First-principles data

With DFT (r2SCAN), we obtain for RhPtNiAl₃ (space group P3m1) ((0001) in-plane biaxial strain of -3%) a theoretical bandgap energy of 0.00 eV.
Calculations on HfNbMn (space group I4mm) with DFT (r2SCAN) yield an Im ε_inter at ħω = 0.5 eV of 50, an Im ε_inter at ħω = 0.75 eV of 35, an Im ε_inter at ħω = 1 eV of 21, an Im ε_inter at ħω = 1.25 eV of 21, an Im ε_inter at ħω = 1.5 eV of 27 and an Im ε_inter at ħω = 2 eV of 32.
With r²SCAN+rVV10, we obtain for V₂Se (space group P4/nmm) a layer thickness z_max − z_min from atomic coordinates of 6.67 Å, a relaxation strain of the exfoliated layer of 0.0 %, a bulk layer spacing d of 9.66 Å and a d_min (interlayer, atom to atom) of 3.74 Å.
With DFT (r2SCAN), we obtain for HfTiZn₂ (space group P4/mmm) an Im ε_inter at ħω = 3 eV of 12 and an Im ε_inter at ħω = 5 eV of 8.1.
Calculations on Cu₂PSe₃ (space group Imm2) with DFT (r2SCAN) yield a B_0 of 65 GPa.
With DFT (r2SCAN), we obtain for Cu₈Si (space group I4/mmm) a density of 8.60 g/cm^3, a signed distance to the hull of all other phases (positive above) of 16 meV/atom, an E_coh per atom of 4.01 eV per atom and a Fermi-level density of states of 0.28 per eV per atom.
With hybrid DFT (HSE06), we obtain for the (001) facet of Nb₆Mo₅Ru (space group Immm) (t_film = 13.5 Å) a theoretical bandgap energy of 0.00 eV.
Calculations on MgLa₂HfO₆ (space group R3̄) with HSEsol yield a theoretical lowest direct band-gap energy E_dir of 6.370 eV and a harmonic mean of the directional hole effective masses of 1.014 m0.
With r²SCAN+rVV10 shifted to the HSE06 gap, we obtain for C₄H₁₀CuIN₂ (space group C2/m) a n(0) of 1.77, an electronic dielectric constant of 3.14, a RI at 589 nm of 1.80, a birefringence Δn at long wavelengths of 0.094, a 589 nm birefringence of 0.106 and an Abbe number of 36.
With DFT (r2SCAN), we obtain for Sc₄Ir₇Si₆ (space group Im3̄m) a stiffness coefficient c11 of 360 GPa, a stiffness coefficient c12 of 125 GPa and a stiffness coefficient c44 of 126 GPa.
Calculations on a pair made of substitutional As on the N site and interstitial N in gallium(III) nitride with hybrid DFT (HSE06) yield an association energy (energy cost of separating the pair) for Fermi level in the middle of the gap of -0.33 eV and an association energy (energy cost of separating the pair) for neutral pair from neutral constituents of -0.26 eV.
With DFT (r2SCAN), we obtain for MgTaPd₆ (space group P4/mmm) a stiffness coefficient c11 of 296 GPa, a stiffness coefficient c12 of 87.1 GPa, a stiffness coefficient c13 of 148 GPa, a stiffness coefficient c33 of 264 GPa, a stiffness coefficient c44 of 115 GPa and a stiffness coefficient c66 of 49.9 GPa.
With DFT (r2SCAN), we obtain for Rb₂Cu₃F₈ (space group C2/m) an effective hole mass along the crystallographic c axis of 5.8 m0.
Calculations on Cs2NaNiPd2RhTe6 (space group C2/m) (temperature: 300, bands: hse06, carriers: holes, doping: 19) with r²SCAN's bands fitted to HSE06's (with spin-orbit coupling) yield a SOC-included HSE06 gap of the input bands of 0.95 eV.
With DFT (r2SCAN), we obtain for the (112̄0) facet of Ti₄C₂GeSn (space group P6̄m2) (t_film = 7.8 Å) a surface energy γ of 2.21 J/m².
Calculations on GdAsTe (space group Pnma) with DFT (r2SCAN) yield a shear modulus μ of 45 GPa and a tensile modulus of 109 GPa.
With hybrid DFT (HSE06), we obtain for the (010) surface of HgZnSe2 (space group Pna21) (ending in Se over HgZn, from the bulk band edges) a surface electron affinity χ of 4.85 eV.
With DFT (PBEsol), we obtain for substitutional Nb on the W site in tungsten(VI) oxide (space group P2₁2₁2₁) (1 in every 8 substituted) a cell length a of 5.362 Å, a unit cell dimension b of 5.365 Å, a c-axis length of 7.794 Å, an average distance from the dopant site to its 6 nearest neighbors of 1.979 Å and a volumetric strain based on volume per atom of 2.733 %.
Calculations on V₃Re₄N₅ (space group P6̄m2) with DFT (r2SCAN) yield a shear modulus μ of 248 GPa and a tensile modulus of 613 GPa.
With r²SCAN+U, we obtain for Gd₃Fe₄CmO₁₂ (space group Pm) a total magnetization of 0.00 μB per formula unit.
With HSE06+SOC, we obtain for electrons in Ge(TeO3)2 (space group P21/c) a (S²σ/τ)_max at T = 300 K of 20 ×10¹⁰ W/(m K² s), a (S²σ/τ)_max at T = 600 K of 30 ×10¹⁰ W/(m K² s) and a (S²σ/τ)_max at T = 900 K of 35 ×10¹⁰ W/(m K² s).
Calculations on Heusler Ru₂VGa with DFT (r2SCAN) yield a phonon free energy F_ph(50 K) of 38 meV/atom, a phonon free energy F_ph(100 K) of 36 meV/atom, a phonon free energy F_ph(200 K) of 22 meV/atom, a phonon free energy F_ph(298 K) of -2 meV/atom, a phonon free energy F_ph(600 K) of -117 meV/atom and a phonon free energy F_ph(1000 K) of -329 meV/atom.
Calculations on FrBi(CO3)2 (space group C2/c) with DFT (r2SCAN) yield a distance to the convex hull of 0.0 meV/atom, a density of 5.65 g/cm^3 and a spin-orbit-corrected formation energy per atom of -1.521 eV per atom.
Calculations on chalcopyrite CuGaS2 (space group I-42d) with DFT (PBEsol) yield a C44 of 52.40 GPa, a largest normal-mode wavenumber at the simulation cell's Brillouin-zone center of 355.1 cm⁻¹, a Voigt-Reuss-Hill Poisson ratio ν_VRH of 0.310, a longitudinal sound velocity v_l (polycrystalline) of 5.550 km s⁻¹, a polycrystalline transverse sound velocity of 2.912 km s⁻¹ and an elastic-constant Debye temperature T_D of 368.0 K. As measured, it has a Debye temperature of 356 K (limit T to 0 K).
Calculations on C₆HBr₂N₃O₆ (space group C2) (P = 4.5 GPa) with rVV10 (remark: without LO-TO splitting) yield a highest optical phonon frequency at Γ of 3204 cm⁻¹.
With DFT (r2SCAN), we obtain for a neutral vacancy on the Se sublattice in Zr₂Se (space group Pnnm) (4g site at (0.18, 0.85, 0), under Se-rich conditions) an unrelaxed E_form of 4.65 eV and a change in net magnetic moment of 0.0 Bohr magnetons.
With DFT (r2SCAN), we obtain for Ba₂Cu₃ScO₆ (space group P4/mmm) a shortest Cu–O bond length of 1.80 Å, a shortest Sc–O bond length of 2.31 Å and a shortest Ba–O bond length of 2.73 Å.
With hybrid DFT (HSE06), we obtain for a pair made of Ge on a lattice site and Cl at an interstitial site in silicon (remark: shallow levels aren't counted) a maximum stable defect charge q of 1 e and a lowest stable net charge of 0 e.
With a learned potential, on slabs that it relaxed and DFT didn't, we obtain for Hg₂GeSiAs₄ (space group I4̄) a mean surface energy γ of the equilibrium morphology (slabs relaxed by ML force field, not by DFT) of 0.73 J/m², a surface area share of the dominant form in the equilibrium morphology (slabs relaxed by ML potential, not DFT) of 21 %, a Wulff shape flatness (MLIP-relaxed slabs, no DFT relaxation) of 1, an equilibrium crystal shape (ECS) elongation from MLFF-relaxed slabs without DFT relaxation of 1.02 and a sphericity of the equilibrium crystal shape from slabs relaxed with a machine-learning potential rather than DFT of 0.96.
Calculations on C₁₁H₁₄Cl₃NO₆ (space group P2₁) with r²SCAN+rVV10 yield an electron effective mass along a of 3.9 m0.
Calculations on a GaAs/SiGe (Ge content 90.625%) heterostructure grown on GaAs(110) with HSE06+SOC yield an E_v(GaAs) - E_v(Si₀.₀₉₃₇₅Ge₀.₉₀₆₂₅) of -0.533 eV, a theoretical E_g(GaAs) of 1.304 eV and a theoretical E_g(Si₀.₀₉₃₇₅Ge₀.₉₀₆₂₅) of 0.745 eV.
With DSH+SOC, we obtain for CsRb5Au2Br4 (space group C2/m) (-1.5% biaxial strain in the (001) plane) a theoretical lowest direct band-gap energy E_dir of 4.769 eV.